Computed values

formula, space group, case, functional, remark, result
TiIrPtAu, Pmmm, -, GGA-PBEsol, -, volume 15.0 Å³/atom
interface between a-Si0.6Ta0.4O1.89N0.21 and 4H-SiC, -, -, dielectric-dependent PBE0, a learned potential made the glass, calculated insulator gap 6.298 eV
hexagonal SrNi2In, P6_3/mmc, -, r²SCAN, -, shear modulus 23.5 GPa; Young's modulus 62.7 GPa; Poisson ratio 0.33; density 6.10 g/cm³; hydrostatic bulk modulus 58.0 GPa; universal anisotropy index 1.8
tetragonal MnSn2, I4/mcm, -, GGA-PBEsol, -, resistivity at 300 K 57.0 μΩ cm
monoclinic RaIr4S8, C2/m, -, r²SCAN shifted to the HSE06 gap, -, refractive index at long wavelengths 3.34; electronic permittivity 11.2; refractive index at 589 nm 3.90; birefringence at long wavelengths 0.161; birefringence at 589 nm 0.308; onset of direct absorption at 1 per μm 1.69 eV
a-Si93O7 (mass density 2.376 g cm⁻³), -, -, r²SCAN+rVV10, a learned potential made the glass; this method failed its lab check; its conductivities tend to be low, Allen-Feldman thermal conductivity (100 K) 0.440 W/(m K); Allen-Feldman thermal conductivity (150 K) 0.577 W/(m K); Allen-Feldman thermal conductivity (200 K) 0.655 W/(m K); Allen-Feldman thermal conductivity (250 K) 0.702 W/(m K); Allen-Feldman thermal conductivity (400 K) 0.763 W/(m K); Allen-Feldman thermal conductivity (500 K) 0.779 W/(m K)
tetragonal Y2AuO2, I4/mmm, -, r²SCAN, -, nearest neighbours (Y–O) 2.22 Å; nearest neighbours (Y–Au) 3.31 Å
Sc3Ga2, P4/mbm, -, r²SCAN, -, reflectance (450 nm) 38 %; reflectance (550 nm) 44 %; reflectance (633 nm) 58 %; reflectance (650 nm) 60 %
trigonal Cs2MnGaH6, P-3m1, -, r²SCAN, -, volume 15.7 Å³/atom
orthorhombic NbRh5Pt6, Immm, -, r²SCAN, -, states at Fermi level with spin-orbit coupling 1.22 per eV per atom; cohesive energy with spin-orbit coupling 5.55 eV/atom
LaPb3 contact on GaP(110), -, -, r²SCAN with HSE06 band edges, this method failed its lab check, electron barrier 1.12 eV; hole barrier 1.11 eV
Ti2AlC(0001) [P6_3/mmc] with a SrSn(010) [Cmcm] overlayer, -, -, r²SCAN+rVV10, -, work of separation 1.72 J/m²; shortest distance across 2.97 Å; contact potential -2.66 eV
La2O3(0001) [P-3m1] with a CaI2(0001) [P-3m1] overlayer, -, -, r²SCAN+rVV10, -, work of separation 0.22 J/m²; shortest distance across 3.40 Å; interface dipole -0.16 eV
triclinic NCl, P-1, -, HSE, -, calculated smallest direct gap 4.546 eV
rhombohedral LiIrSe2, R-3m, -, r²SCAN+D3(BJ), doubtful, mean electronic relative permittivity 11.51; long-wavelength refractive index (mean over directions) 3.393
TiS3, Cmcm, "sheet, 2 layers", rVV10, -, cleavage energy 0.39 J/m2